First-principles data

Crystal & Symmetry & System & experiment & Functional & Remark & Result \\
\hline
HgAsP & P3m1 & - & - & r2SCAN+rVV10 & - & mean phonon frequency (Hg) 27 cm-1; mean phonon frequency (As) 160 cm-1; mean phonon frequency (P) 282 cm-1 \\
Cr3Sb(PO4)4 & Pm & - & - & r2SCAN+U & - & elastic constant (C11) 136 GPa; elastic constant (C12) 43.9 GPa; elastic constant (C13) 40.3 GPa; elastic constant (C22) 137 GPa; elastic constant (C23) 34.5 GPa; elastic constant (C33) 108 GPa \\
(La$_{x}$Gd$_{1-x}$)$_{2}$O$_{3}$ (x = 0.875) & Ia$\bar{3}$ & random substitutional alloy & - & r2SCAN & - & volume 18.1 Å³ per atom \\
Rb2NiCl6 & Fm-3m & - & - & r2SCAN+U+rVV10 & - & elastic constant (C11) 29.7 GPa; elastic constant (C12) 14.6 GPa; elastic constant (C44) 13.8 GPa \\
zinc-blende BeS & F-43m & -3% biaxial strain in the (001) plane & unstrained BeS (F-43m): band gap = 5.5 eV & PBEsol & - & calculated band gap 2.57 eV \\
K$_{4}$Ta$_{3}$NbO$_{12}$ & Im$\bar{3}$m & biaxially strained by -2% in the (111) plane & - & r2SCAN+rVV10 & - & calculated smallest direct gap 2.448 eV \\
TaNb$_{5}$Sb$_{2}$ & P$\bar{4}$m2 & - & - & r2SCAN & - & states at Fermi level with spin-orbit coupling 0.31 per eV per atom \\
Cs2KAgF6 & Fm-3m & - & - & HSE06 & doubtful: a missing or small moment may come from starting with too little spin, or none & lowest optical phonon at the zone centre (negative if imaginary) -2127 cm⁻¹ \\
Fe$_{3}$Al & P6$_{3}$/mmc & - & Fe3Al (Fm-3m): density = 6.7 g/cm³ & r2SCAN & - & density 6.59 g/cm³ \\
Mn$_{3}$Al$_{10}$ & P6$_{3}$/mmc & - & - & LDA & - & density of states within about 0.4 eV of the Fermi level 0.596 states/eV per atom; spin polarisation near the Fermi level 8.43 %; largest spin moment on one atom 0.663 μB \\
UNpSbN$_{2}$ & I4mm & - & - & r2SCAN & - & states at Fermi level with spin-orbit coupling 0.28 per eV per atom \\
Na2TiAs2 & Ibam & - & - & r2SCAN+rVV10 & - & formation energy -0.70 eV per atom \\